Computed values

CsSnPS4 in Pnma, electrons by r²SCAN + spin-orbit coupling => S (300 K, doping 1e+18 cm⁻³) -613 μV K⁻¹, S (300 K, doping 1e+19 cm⁻³) -416 μV K⁻¹, S (300 K, doping 1e+20 cm⁻³) -221 μV K⁻¹, S (300 K, doping 1e+21 cm⁻³) -44 μV K⁻¹
CaYAu2 in P4/mmm by DFT (r2SCAN) => imaginary part of the dielectric constant due to interband transitions at 0.5 eV 54, imaginary part of the dielectric constant due to interband transitions at 0.75 eV 20, imaginary part of the dielectric constant due to interband transitions at 1 eV 8.7, imaginary part of the dielectric constant due to interband transitions at 1.25 eV 5.4, imaginary part of the dielectric constant due to interband transitions at 1.5 eV 5.9, imaginary part of the dielectric constant due to interband transitions at 2 eV 4.3
Fe4GaAlN2 in P-6m2 by optPBE-vdW => DOS within ~0.2 eV of EF 0.898 states/eV per atom, spin polarisation in the vicinity of the Fermi level -43.35 %, highest spin magnetic moment among all atomic sites 0.266 Bohr magnetons
Zr0.8B0.2 amorphous alloy by DFT (r2SCAN) (remark: a learned potential made the glass) => mass density 6.30 g/cm^3
Na2AgNiF6 in P21/c by r²SCAN+U => distance to the convex hull 15 meV/atom, ρ 4.33 g/cm^3
SrMgBiI in R-3m, sheet, thickness 1 layer by SevenNet-0+D3(BJ) (machine-learned potential) => energy of cleavage 0.18 J/m2
BaLuO6I in P312, under biaxial strain of +1% in the (0001) plane by DFT (r2SCAN) => frequency of the lowest Γ-point optical mode (negative values denote imaginary frequencies) 73.51 1/cm
La8CoRh2 in C2/m by DFT (r2SCAN) => density of states at the Fermi energy 0.92 per eV per atom
Ba2AgIn3Sn4 in P-4m2 by DFT (r2SCAN) => mean net atomic charge of Ba from Bader analysis 1.31 e, mean net atomic charge of Ag from Bader analysis -0.42 e, mean net atomic charge of In from Bader analysis -0.09 e, mean net atomic charge of Sn from Bader analysis -0.48 e
IrSiS in P21/c, at 300 K by DFT (r2SCAN) => ω at 50% κph accumulation (100 nm grains) 89 1/cm, ω at 90% κph accumulation (100 nm grains) 143 1/cm
GaBP2 in P-4m2 by LC-ωPBE => cell volume per atom 15.1 Å³ per atom
Y6NiIr in Pmc21 by DFT (r2SCAN) => density of states at the Fermi energy 1.01 per eV per atom
Cs2InH5 in P4/mmm by DFT-PBEsol => elastic stiffness constant C13 10.23 GPa, elastic stiffness constant C33 49.77 GPa, elastic stiffness constant C44 16.14 GPa, Poisson's ratio from the Hill-averaged bulk and shear moduli 0.203, longitudinal wave velocity of the polycrystalline aggregate 2.987 km s⁻¹, speed of sound (shear waves, polycrystal) 1.823 km s⁻¹
InNbO3 in R-3 by r²SCAN+rVV10 => ρ 5.05 g/cm^3, decomposition energy (negative if stable) 87 meV/atom, E_coh 5.90 eV per atom
Mo2C8O2NCl4 in Amm2 by r²SCAN+rVV10 => decomposition energy (negative if stable) 66 meV/atom, E_coh 5.93 eV per atom, density of states at the Fermi level 0.22 per eV per atom
Mg3GaN in Pm-3m by DFT (r2SCAN) => Ga 4s projected DOS at the Fermi level (states/eV per Ga atom) 0.041, Ga 4p projected DOS at the Fermi level (states/eV per Ga atom) 0.88, N 2p projected DOS at the Fermi level (states/eV per N atom) 0.25
HgCd2O3 in R-3m, lanthanum-for-mercury substitution (La_Hg), chemical potentials set by the host's decomposition products by r²SCAN with HSE06 band edges (remark: further charges may be stable) => ΔEf(q = +1) with the Fermi energy at the VBM 2.25 eV, ΔEf(q = 0) with the Fermi energy at the VBM 3.54 eV
rhombohedral CuInO2 (11-20)/half-Heusler NdPdBi (110) heterostructure by r²SCAN+rVV10 with HSE06 band edges (remark: 4f levels left out) => VBO (CuInO2 relative to NdPdBi) -1.75 eV, CBO (CuInO2 relative to NdPdBi) -0.28 eV
CsRbSe2 in Pmc21 by hybrid DFT (HSE06) => calculated minimum direct band gap 2.28 eV, calculated band gap in the presence of spin-orbit coupling 2.18 eV
Lu2Ge2O7 in C2/m by DFT (r2SCAN) => Fröhlich α (electrons) 2.73, electron polaron binding energy 131 meV, electron polaron mass 0.72 mₑ, mean LO phonon frequency ωLO 46 meV
α-Cu3V2O8 in P-1 by DFT (r2SCAN) => elastic constant C11 153 GPa, elastic constant C12 57.1 GPa, elastic constant C13 77.2 GPa, elastic constant C22 83.6 GPa, elastic constant C23 50.5 GPa, elastic constant C33 157 GPa
SrZnO2 in Pnma, native zinc interstitial (Zn_i), at the defect's most favorable μ limit by r²SCAN with HSE06 band edges => formation energy (EF = Eg/2) 1.83 eV
tetragonal LaOF in P4/nmm, interstitial H, in the growth that favours it most by r²SCAN with HSE06 band edges => formation energy (EF = Eg/2) 1.76 eV
Ti(SeO3)2 in P21/c, interstitial H by r²SCAN with HSE06 band edges => E_ZPL (hole capture, initial charge 0) 3.37 eV, dFC (hole capture, initial charge state 0) 0.76 eV, mean phonon energy of the q → q + 1 hole-capture transition with q = 0 91 meV, lower bound on the HR factor for hole capture at charge 0 8.3, classical activation energy for non-radiative capture of a hole by the defect with charge 0 2.27 eV, emission peak energy for radiative hole capture in charge state 0 2.62 eV